* orthorhombic Mg₈Pd₂Sn (Imm2): r2SCAN meta-GGA avg. Bader charge (Mg) 1.41 e, avg. Bader charge (Pd) -4.05 e, avg. Bader charge (Sn) -3.14 e
* CaSnS2F (P4/nmm): r2SCAN+rVV10 avg. Bader charge (Ca) 1.62 e, avg. Bader charge (Sn) 1.32 e, avg. Bader charge (S) -1.05 e, avg. Bader charge (F) -0.84 e
* orthorhombic LaRuIn₂ (Cmcm): r2SCAN meta-GGA avg. Bader charge (La) 1.25 e, avg. Bader charge (Ru) -1.07 e, avg. Bader charge (In) -0.09 e
* Mg4RuIrGe2 (P-6m2): r2SCAN meta-GGA avg. Bader charge (Mg) 1.53 e, avg. Bader charge (Ru) -2.49 e, avg. Bader charge (Ir) -2.79 e, avg. Bader charge (Ge) -0.43 e
* cubic Cu₃SbSe₄ (P4̄3m): r2SCAN meta-GGA avg. Bader charge (Cu) 0.44 e, avg. Bader charge (Sb) 1.02 e, avg. Bader charge (Se) -0.58 e
* orthorhombic K₂HAt (Pnma): r2SCAN+rVV10 avg. Bader charge (K) 0.80 e, avg. Bader charge (H) -0.77 e, avg. Bader charge (At) -0.82 e
* SrCaAuAl (Amm2): r2SCAN meta-GGA avg. Bader charge (Sr) 1.31 e, avg. Bader charge (Ca) 1.33 e, avg. Bader charge (Au) -2.36 e, avg. Bader charge (Al) -0.28 e
* tetragonal CaLaY₂Co (P4/mmm): r2SCAN meta-GGA avg. Bader charge (Ca) 1.00 e, avg. Bader charge (La) 0.59 e, avg. Bader charge (Y) 0.56 e, avg. Bader charge (Co) -2.70 e
* monoclinic LiMnPaO₅ (C2/c): r2SCAN+U avg. Bader charge (Li) 0.88 e, avg. Bader charge (Mn) 2.02 e, avg. Bader charge (Pa) 3.00 e, avg. Bader charge (O) -1.18 e
* BaSr14Ca (P4/mmm): r2SCAN meta-GGA avg. Bader charge (Ba) 0.34 e, avg. Bader charge (Sr) 0.08 e, avg. Bader charge (Ca) -1.48 e
* tetragonal Hf₄Ru₁₂C₃ (P4/mmm): r2SCAN meta-GGA avg. Bader charge (Hf) 1.74 e, avg. Bader charge (Ru) -0.33 e, avg. Bader charge (C) -1.00 e
* monoclinic Fr₂GeSe₃ (C2/m): r2SCAN+rVV10 avg. Bader charge (Fr) 0.81 e, avg. Bader charge (Ge) 1.03 e, avg. Bader charge (Se) -0.88 e
* triclinic C₁₆H₂₂Cl₂N₂O₆PdS₂ (P1̄): r2SCAN+rVV10 avg. Bader charge (N) -1.28 e, avg. Bader charge (H) 0.15 e, avg. Bader charge (Pd) 0.75 e, avg. Bader charge (C) 0.29 e, avg. Bader charge (O) -1.27 e, avg. Bader charge (S) 1.26 e
* tetragonal Y₂MgPd₄Ge₃ (P4̄m2): r2SCAN meta-GGA avg. Bader charge (Y) 1.79 e, avg. Bader charge (Mg) 1.55 e, avg. Bader charge (Pd) -1.07 e, avg. Bader charge (Ge) -0.28 e
* tetragonal Sr₂ZnGa₄Al₃ (P4̄m2): r2SCAN meta-GGA avg. Bader charge (Sr) 1.34 e, avg. Bader charge (Zn) -0.15 e, avg. Bader charge (Ga) -1.35 e, avg. Bader charge (Al) 0.96 e
* tetragonal Mo₂Fe (I4/mcm): r2SCAN meta-GGA avg. Bader charge (Mo) 0.29 e, avg. Bader charge (Fe) -0.58 e
* Sr2RhIrAl4 (Amm2): r2SCAN meta-GGA avg. Bader charge (Sr) 1.34 e, avg. Bader charge (Rh) -3.54 e, avg. Bader charge (Ir) -4.20 e, avg. Bader charge (Al) 1.26 e
* monoclinic C₇H₂BrCl₂N (P2₁/c): r2SCAN+rVV10 avg. Bader charge (C) 0.19 e, avg. Bader charge (H) 0.13 e, avg. Bader charge (N) -1.24 e, avg. Bader charge (Br) 0.01 e, avg. Bader charge (Cl) -0.19 e
* rhombohedral Mg₁₂InGa₆ (R3̄): r2SCAN meta-GGA avg. Bader charge (Mg) 1.34 e, avg. Bader charge (In) -3.55 e, avg. Bader charge (Ga) -2.08 e
* Ba2Au7In (P-4m2): r2SCAN meta-GGA avg. Bader charge (Ba) 1.40 e, avg. Bader charge (Au) -0.48 e, avg. Bader charge (In) 0.57 e
* Zr3IrPtAuZn3 (P-6): r2SCAN meta-GGA avg. Bader charge (Zr) 1.72 e, avg. Bader charge (Ir) -2.04 e, avg. Bader charge (Pt) -1.85 e, avg. Bader charge (Au) -1.32 e, avg. Bader charge (Zn) 0.02 e
* triclinic C₂₄H₂₄CoN₆O₄ (P1̄): r2SCAN+rVV10 avg. Bader charge (N) -0.97 e, avg. Bader charge (H) 0.06 e, avg. Bader charge (Co) 1.47 e, avg. Bader charge (C) 0.33 e, avg. Bader charge (O) -1.27 e
* tetragonal LaMn₂Si₂ (I4/mmm): r2SCAN meta-GGA avg. Bader charge (La) 1.48 e, avg. Bader charge (Mn) 0.36 e, avg. Bader charge (Si) -1.10 e
* Sc2MgCu (P4/mmm): r2SCAN meta-GGA avg. Bader charge (Sc) 1.24 e, avg. Bader charge (Mg) -0.43 e, avg. Bader charge (Cu) -2.05 e
* monoclinic In₅GaI₆ (C2/m): r2SCAN+rVV10 avg. Bader charge (In) 0.62 e, avg. Bader charge (Ga) 0.56 e, avg. Bader charge (I) -0.61 e
* trigonal MgRh₃In₂ (P3̄m1): r2SCAN meta-GGA avg. Bader charge (Mg) 1.61 e, avg. Bader charge (Rh) -0.93 e, avg. Bader charge (In) 0.58 e
* Cs3KCd2Sn2 (Pm): r2SCAN meta-GGA avg. Bader charge (Cs) 0.66 e, avg. Bader charge (K) 0.75 e, avg. Bader charge (Cd) -0.29 e, avg. Bader charge (Sn) -1.08 e
* KNpCl6 (R-3): r2SCAN+rVV10 avg. Bader charge (K) 0.91 e, avg. Bader charge (Np) 2.37 e, avg. Bader charge (Cl) -0.55 e
* monoclinic NiRuAs (P2₁/m): r2SCAN meta-GGA avg. Bader charge (Ni) 0.10 e, avg. Bader charge (Ru) 0.06 e, avg. Bader charge (As) -0.15 e
* orthorhombic Ca₂Au₂Ga (Immm): r2SCAN meta-GGA avg. Bader charge (Ca) 1.40 e, avg. Bader charge (Au) -1.27 e, avg. Bader charge (Ga) -0.27 e
* Ba3SrZn2W2O12 (R3m): r2SCAN meta-GGA avg. Bader charge (Ba) 1.60 e, avg. Bader charge (Sr) 1.67 e, avg. Bader charge (Zn) 1.40 e, avg. Bader charge (W) 3.09 e, avg. Bader charge (O) -1.29 e
* orthorhombic Pd₆ZnAl (Cmmm): r2SCAN meta-GGA avg. Bader charge (Pd) -0.41 e, avg. Bader charge (Zn) 0.55 e, avg. Bader charge (Al) 1.92 e